Calculated properties

At the r²SCAN+U level, cubic Cs₂TlCrF₆ (#225) shows a Cr 3d PDOS per atom integrated over occupied states of 3.9, a centroid of the occupied Cr 3d PDOS (E_VBM = 0) of -1.84 eV, a F 2p PDOS per atom integrated over occupied states of 5.7 and a centroid of the occupied F 2p PDOS (E_VBM = 0) of -3.32 eV.

At the r²SCAN+U level, orthorhombic AgNiPtO₄ (#74) shows a site-projected magnetic moment of Ag of -0.15 Bohr magnetons, a site-projected magnetic moment of Ni of 1.41 Bohr magnetons and a site-projected magnetic moment of Pt of -0.07 Bohr magnetons.

According to DFT (r2SCAN), tetragonal Na₂MgB₄N₄H₂₀ (#88) has a K0 of 17 GPa.

According to DFT (LDA), tetragonal MgTi₂Pt₉ (#123) has an average DOS within approximately ±0.4 eV of the Fermi level of 0.502 states/eV per atom.

At the r²SCAN+SOC level, hole carriers in orthorhombic Sr₂CaO₃ (#70) shows a thermopower at 900 K for a doping level of 1e+18 cm⁻³ of 856 uV/K, a thermopower at 900 K for a doping level of 1e+19 cm⁻³ of 658 uV/K, a thermopower at 900 K for a doping level of 1e+20 cm⁻³ of 460 uV/K and a thermopower at 900 K for a doping level of 1e+21 cm⁻³ of 264 uV/K.

According to DFT (r2SCAN), tetragonal Co₅Zn₂GeB₂ (#127) has a density of electronic states at εF of 0.21 per eV per atom.

At the DFT (PBEsol) level, monoclinic CaIn₂Te₂S₂ (#5) shows a conduction-band effective mass of 0.33 m_e.

At the DD-RSH-CAM level, rhombohedral AuSiAs (#160) (ε = +3% along [112̄0], all other strain components zero) shows a calculated VBM–CBM gap of 1.1 eV.

According to DFT (r2SCAN), the (110) facet of bcc Fe (terminated by Fe over Fe) has a WF of 4.9 eV. Experiment gives it a work function of 5.05 eV (bcc, single crystal, (110) face).

At the r²SCAN with HSE06 band edges level, F(O) in orthorhombic LiTaO₃ (#62) (growth environment most conducive to this defect, lattice site 4c (0.39, 0.25, 0.69)) (remark: further charges may be stable) shows a formation energy with the Fermi level at midgap of -0.85 eV.

According to DFT (r2SCAN), orthorhombic Ca₄CuZn₃ (#25) has a ρλ product along the least favorable axis of 23.8 ×10⁻¹⁶ Ω m².

At the MACE-MPA-0+D3(BJ) (machine-learned potential) level, monoclinic Cs₃Tl₂InO₆ (#12) shows a polycrystalline shear modulus in the Voigt-Reuss-Hill approximation of 29.91 GPa, a Hill-averaged Young's modulus of 79.51 GPa, a highest phonon frequency at q = 0 for the cell used in the calculation of 402.6 cm-1, an excess enthalpy over a mechanical mixture of R3̄m CsTlO₂ and R3̄m CsInO₂ of -3.894 meV atom⁻¹, a Hill-averaged Poisson ratio of 0.329 and a speed of sound (longitudinal, polycrystalline) of 3.882 km s⁻¹.